{"formula": "CuAuSb", "sg": "F4̄3m", "xc": "r²SCAN", "interband imaginary permittivity ε″ at 3 eV": 8.1, "interband imaginary permittivity ε″ at 5 eV": 4.5}
{"formula": "Sb₂S", "sg": "P3̄m1", "xc": "r²SCAN+rVV10", "interband imaginary permittivity ε″ at 3 eV": 24, "interband imaginary permittivity ε″ at 5 eV": 6.4}
{"formula": "V₂CTe₂", "sg": "P3̄m1", "xc": "r²SCAN+rVV10", "interband imaginary permittivity ε″ at 0.5 eV": 47, "interband imaginary permittivity ε″ at 0.75 eV": 37, "interband imaginary permittivity ε″ at 1 eV": 21, "interband imaginary permittivity ε″ at 1.25 eV": 18, "interband imaginary permittivity ε″ at 1.5 eV": 17, "interband imaginary permittivity ε″ at 2 eV": 22}
{"formula": "La₅Co₂Al₃", "sg": "Cmcm", "xc": "r²SCAN", "interband imaginary permittivity ε″ at 3 eV": 12, "interband imaginary permittivity ε″ at 5 eV": 5.4}
{"formula": "ScCr₆Si₆", "sg": "P6/mmm", "xc": "r²SCAN", "interband imaginary permittivity ε″ at 3 eV": 12, "interband imaginary permittivity ε″ at 5 eV": 13}
{"formula": "DyCuSb2", "sg": "P4/nmm", "xc": "r²SCAN", "interband imaginary permittivity ε″ at 3 eV": 19, "interband imaginary permittivity ε″ at 5 eV": 8.7}
{"formula": "ZnSc₅Se₄", "sg": "I4/m", "xc": "r²SCAN", "interband imaginary permittivity ε″ at 0.5 eV": 38, "interband imaginary permittivity ε″ at 0.75 eV": 28, "interband imaginary permittivity ε″ at 1 eV": 27, "interband imaginary permittivity ε″ at 1.25 eV": 23, "interband imaginary permittivity ε″ at 1.5 eV": 15, "interband imaginary permittivity ε″ at 2 eV": 10}
{"formula": "Ca₂Mg₃Ga", "sg": "Cm", "xc": "r²SCAN", "interband imaginary permittivity ε″ at 3 eV": 5.4, "interband imaginary permittivity ε″ at 5 eV": 3.3}
{"formula": "MgRu2Zn", "sg": "P4mm", "xc": "r²SCAN", "interband imaginary permittivity ε″ at 3 eV": 29, "interband imaginary permittivity ε″ at 5 eV": 8.4}
{"formula": "ZrTi₂Co₂", "sg": "Cmc2₁", "xc": "r²SCAN", "interband imaginary permittivity ε″ at 0.5 eV": 70, "interband imaginary permittivity ε″ at 0.75 eV": 50, "interband imaginary permittivity ε″ at 1 eV": 40, "interband imaginary permittivity ε″ at 1.25 eV": 28, "interband imaginary permittivity ε″ at 1.5 eV": 27, "interband imaginary permittivity ε″ at 2 eV": 25}
{"formula": "CaPt₄Sn₂", "sg": "P4₂/mnm", "xc": "r²SCAN", "interband imaginary permittivity ε″ at 0.5 eV": 52, "interband imaginary permittivity ε″ at 0.75 eV": 45, "interband imaginary permittivity ε″ at 1 eV": 29, "interband imaginary permittivity ε″ at 1.25 eV": 23, "interband imaginary permittivity ε″ at 1.5 eV": 23, "interband imaginary permittivity ε″ at 2 eV": 18}
{"formula": "Y₂RhGa₆", "sg": "P3̄m1", "xc": "r²SCAN", "interband imaginary permittivity ε″ at 3 eV": 17, "interband imaginary permittivity ε″ at 5 eV": 9.8}
{"formula": "ScCo₄Sn₂Ge₄", "sg": "I4̄2m", "xc": "r²SCAN", "interband imaginary permittivity ε″ at 3 eV": 18, "interband imaginary permittivity ε″ at 5 eV": 15}
{"formula": "LaNi₅Ga₂", "sg": "Immm", "xc": "r²SCAN", "interband imaginary permittivity ε″ at 0.5 eV": 57, "interband imaginary permittivity ε″ at 0.75 eV": 46, "interband imaginary permittivity ε″ at 1 eV": 43, "interband imaginary permittivity ε″ at 1.25 eV": 41, "interband imaginary permittivity ε″ at 1.5 eV": 35, "interband imaginary permittivity ε″ at 2 eV": 19}
{"formula": "Sc₃MgPd₄", "sg": "R3̄m", "xc": "r²SCAN", "interband imaginary permittivity ε″ at 0.5 eV": 77, "interband imaginary permittivity ε″ at 0.75 eV": 30, "interband imaginary permittivity ε″ at 1 eV": 13, "interband imaginary permittivity ε″ at 1.25 eV": 7.7, "interband imaginary permittivity ε″ at 1.5 eV": 6.0, "interband imaginary permittivity ε″ at 2 eV": 4.9}
{"formula": "Mg2Au6Sn", "sg": "C2/m", "xc": "r²SCAN", "interband imaginary permittivity ε″ at 0.5 eV": 98, "interband imaginary permittivity ε″ at 0.75 eV": 71, "interband imaginary permittivity ε″ at 1 eV": 60, "interband imaginary permittivity ε″ at 1.25 eV": 39, "interband imaginary permittivity ε″ at 1.5 eV": 28, "interband imaginary permittivity ε″ at 2 eV": 15}
{"formula": "LuAuAl", "sg": "P6̄2m", "xc": "r²SCAN", "interband imaginary permittivity ε″ at 0.5 eV": 22, "interband imaginary permittivity ε″ at 0.75 eV": 24, "interband imaginary permittivity ε″ at 1 eV": 25, "interband imaginary permittivity ε″ at 1.25 eV": 30, "interband imaginary permittivity ε″ at 1.5 eV": 29, "interband imaginary permittivity ε″ at 2 eV": 20}
{"formula": "SrAg₂InGa", "sg": "Imm2", "xc": "r²SCAN", "interband imaginary permittivity ε″ at 3 eV": 7.0, "interband imaginary permittivity ε″ at 5 eV": 4.5}
{"formula": "Zr₂Pt₉Zn", "sg": "P4/mmm", "xc": "r²SCAN", "interband imaginary permittivity ε″ at 0.5 eV": 31, "interband imaginary permittivity ε″ at 0.75 eV": 28, "interband imaginary permittivity ε″ at 1 eV": 23, "interband imaginary permittivity ε″ at 1.25 eV": 24, "interband imaginary permittivity ε″ at 1.5 eV": 27, "interband imaginary permittivity ε″ at 2 eV": 38}
{"formula": "Y₂IrSi₂", "sg": "P4/mbm", "xc": "r²SCAN", "interband imaginary permittivity ε″ at 3 eV": 15, "interband imaginary permittivity ε″ at 5 eV": 10}
{"formula": "MgPt2Al2", "sg": "Pmmn", "xc": "r²SCAN", "interband imaginary permittivity ε″ at 3 eV": 6.0, "interband imaginary permittivity ε″ at 5 eV": 6.0}
{"formula": "Pd₂CuAu₃", "sg": "Cmmm", "xc": "r²SCAN", "interband imaginary permittivity ε″ at 0.5 eV": 49, "interband imaginary permittivity ε″ at 0.75 eV": 22, "interband imaginary permittivity ε″ at 1 eV": 23, "interband imaginary permittivity ε″ at 1.25 eV": 22, "interband imaginary permittivity ε″ at 1.5 eV": 19, "interband imaginary permittivity ε″ at 2 eV": 14}
{"formula": "Pd₄Cu₃Sb₂", "sg": "C2/m", "xc": "r²SCAN", "interband imaginary permittivity ε″ at 0.5 eV": 89, "interband imaginary permittivity ε″ at 0.75 eV": 50, "interband imaginary permittivity ε″ at 1 eV": 32, "interband imaginary permittivity ε″ at 1.25 eV": 22, "interband imaginary permittivity ε″ at 1.5 eV": 15, "interband imaginary permittivity ε″ at 2 eV": 12}
{"formula": "AgAu₆", "sg": "P4/mmm", "xc": "r²SCAN", "interband imaginary permittivity ε″ at 0.5 eV": 131, "interband imaginary permittivity ε″ at 0.75 eV": 61, "interband imaginary permittivity ε″ at 1 eV": 50, "interband imaginary permittivity ε″ at 1.25 eV": 23, "interband imaginary permittivity ε″ at 1.5 eV": 14, "interband imaginary permittivity ε″ at 2 eV": 7.1}
{"formula": "Ba₂LaYS₄", "sg": "P2/m", "xc": "r²SCAN+rVV10", "interband imaginary permittivity ε″ at 3 eV": 0.35, "interband imaginary permittivity ε″ at 5 eV": 4.1}
{"formula": "Nb₆InSb", "sg": "Pm3̄", "xc": "r²SCAN", "interband imaginary permittivity ε″ at 0.5 eV": 100, "interband imaginary permittivity ε″ at 0.75 eV": 56, "interband imaginary permittivity ε″ at 1 eV": 38, "interband imaginary permittivity ε″ at 1.25 eV": 37, "interband imaginary permittivity ε″ at 1.5 eV": 34, "interband imaginary permittivity ε″ at 2 eV": 25}
{"formula": "TbNi₂Sb₂", "sg": "P4/nmm", "xc": "r²SCAN", "interband imaginary permittivity ε″ at 0.5 eV": 55, "interband imaginary permittivity ε″ at 0.75 eV": 48, "interband imaginary permittivity ε″ at 1 eV": 27, "interband imaginary permittivity ε″ at 1.25 eV": 20, "interband imaginary permittivity ε″ at 1.5 eV": 18, "interband imaginary permittivity ε″ at 2 eV": 18}
{"formula": "Sc6Pd5Sn", "sg": "Cmmm", "xc": "r²SCAN", "interband imaginary permittivity ε″ at 3 eV": 6.5, "interband imaginary permittivity ε″ at 5 eV": 14}
{"formula": "Y₃AgCd₃Ga₂", "sg": "P6̄2m", "xc": "r²SCAN", "interband imaginary permittivity ε″ at 3 eV": 12, "interband imaginary permittivity ε″ at 5 eV": 7.2}
{"formula": "Sr2AgAu6Al", "sg": "C2/m", "xc": "r²SCAN", "interband imaginary permittivity ε″ at 0.5 eV": 68, "interband imaginary permittivity ε″ at 0.75 eV": 38, "interband imaginary permittivity ε″ at 1 eV": 29, "interband imaginary permittivity ε″ at 1.25 eV": 25, "interband imaginary permittivity ε″ at 1.5 eV": 20, "interband imaginary permittivity ε″ at 2 eV": 16}
{"formula": "Pd₂Au₂Zn₃", "sg": "C2/m", "xc": "r²SCAN", "interband imaginary permittivity ε″ at 0.5 eV": 52, "interband imaginary permittivity ε″ at 0.75 eV": 41, "interband imaginary permittivity ε″ at 1 eV": 31, "interband imaginary permittivity ε″ at 1.25 eV": 20, "interband imaginary permittivity ε″ at 1.5 eV": 14, "interband imaginary permittivity ε″ at 2 eV": 11}
{"formula": "Ni₆Zn₂B", "sg": "Fm3̄m", "xc": "r²SCAN", "interband imaginary permittivity ε″ at 3 eV": 9.0, "interband imaginary permittivity ε″ at 5 eV": 7.3}